Calculated properties

With GGA-PBE, we obtain for NaGaSe₂ (sodium gallium selenide) (space group I4̄2d) a unit-cell volume of 441.8 Å³, a number of formula units Z of 4 and a volume per atom of 27.61 Å³. With r²SCAN, we obtain for CuTi6NbN8 (space group Fm-3m) a conventional cell volume (Z = 4) of 621.4 Å³. Calculations on Se (space group C222₁) with BEEF-vdW (remark: doubtful: it relaxed to a cell whose proportions differ from the given one's by over 8%) yield a unit cell volume (8 atoms) of 302.7 Å³. Calculations on Rb2AgBiCl6 (space group Fm-3m) with TPSS yield a cell volume V of 1279 Å³, a number of atoms in the cell of 40 and a volume per atom of 31.97 Å³. Calculations on cubic perovskite LaCoO₃ with GGA-PBEsol yield a volume of the conventional unit cell (Z = 1) of 54.49 Å³. With HSE, we obtain for MnAgIn2Te4 (space group I-42m) a unit cell volume (16 atoms) of 564.5 Å³. Calculations on Ba3MoN3 (space group P63/m) with r²SCAN yield a conventional cell volume (Z = 2) of 344.0 Å³ and a volume per atom of 24.57 Å³. Calculations on C₁₂H₁₄MoO₃Si (space group P1̄) with r²SCAN+rVV10 yield a volume of the unit cell of 647.9 Å³ and a number of formula units Z of 2. Calculations on TaMoPt₂Se₈ (tantalum molybdenum platinum selenide) (space group P6̄m2) with r²SCAN+rVV10 yield a unit cell volume of 259.1 Å³, a number of atoms in the cell of 12 and a volume per atom of 21.59 Å³. Calculations on FeCo₂P₃ (iron cobalt phosphide) (space group Pnma) with r²SCAN yield a unit cell volume (24 atoms) of 268.6 Å³. Calculations on HfV₂SiC₄ (space group P3m1) with PET-OMAD-S (machine-learned potential) yield a conventional cell volume (8 atoms) of 94.83 Å³. With r²SCAN, we obtain for Y3PSb2 (space group C2/m) a conventional cell volume (12 atoms) of 328.7 Å³. With PET-MAD-S 1.6 (machine-learned potential), we obtain for cadmoindite (CdIn₂S₄) a unit cell volume of 1297 Å³, a number of formula units Z of 8 and a volume per atom of 23.17 Å³. Calculations on SnGe4C (space group I-4m2) with HSE yield a unit-cell volume of 246.1 Å³ and a number of formula units Z of 2. Calculations on intermetallic VAu (space group Pm3̄m) with TM yield a conventional cell volume (2 atoms) of 31.89 Å³. Calculations on HfCr5Ga2 (space group P-4m2) with PET-OMat-S (machine-learned potential) yield a volume of the conventional unit cell of 108.0 Å³ and a number of atoms in the cell of 8. With r²SCAN+D4, we obtain for stannite Cu₂ZnGeSe₄ (space group I4̄2m) a unit cell volume (16 atoms) of 343.8 Å³ and a volume per atom of 21.49 Å³. With r²SCAN+rVV10, we obtain for K₂AuAs (potassium gold arsenide) (space group Cmcm) a volume of the unit cell (16 atoms) of 457.9 Å³ and a volume per atom of 28.62 Å³. With r²SCAN, we obtain for NaCl-type ScBi a unit cell volume of 217.3 Å³ and a number of atoms in the cell of 8. With optB86b-vdW, we obtain for Bi₂BrCl (space group Cm) a cell volume V of 532.5 Å³ and a number of formula units Z of 4. With r²SCAN, we obtain for Li₄MgZn₃N₄ (lithium magnesium zinc nitride) (space group P4̄3m) a unit cell volume of 116.5 Å³ and a number of atoms in the cell of 12. With MACE-MPA-0 (machine-learned potential), we obtain for cubic perovskite CaRuO₃ a unit-cell volume (Z = 1) of 60.95 Å³. With r²SCAN+rVV10, we obtain for AgCuPtS2 (space group I4/mmm) a cell volume of 349.4 Å³, a number of atoms in the cell of 20 and a volume per atom of 17.47 Å³. Calculations on intermetallic Ti₂Ni (space group Fd3̄m) with MEAM (force field) yield a unit cell volume of 1406 Å³ and a number of atoms in the cell of 96. Calculations on body-centered cubic K with optB88-vdW yield a unit cell volume (2 atoms) of 123.6 Å³. Calculations on Zr₃O (zirconium oxide) (space group R3̄c) with r²SCAN+rVV10 yield a unit-cell volume (hexagonal axes) of 428.2 Å³ and a number of formula units Z of 6. With MACE-MPA-0 (machine-learned potential), we obtain for intermetallic RuPt₂AgRh₄ (space group R3̄m) a conventional cell volume (hexagonal axes, Z = 3) of 372.5 Å³ and a volume per atom of 15.52 Å³. With r²SCAN, we obtain for Mo₃B (molybdenum boride) (space group Pnma) a cell volume V (16 atoms) of 210.4 Å³. With MACE-MPA-0 (machine-learned potential), we obtain for Cd₄SSeTe₂ (space group P3m1) a volume of the unit cell of 259.4 Å³, a number of atoms in the cell of 8 and a volume per atom of 32.43 Å³. With r²SCAN, we obtain for Pd4Hg (space group I4/m) a cell volume V of 158.8 Å³ and a number of atoms in the cell of 10. With r²SCAN+U, we obtain for olivine FePO4 (space group Pnma) a unit cell volume of 275.3 Å³ and a number of atoms in the cell of 24. Calculations on NbSn₃S₆Se₂ (space group Cm) with GGA-PBEsol yield a volume of the unit cell (24 atoms) of 567.4 Å³.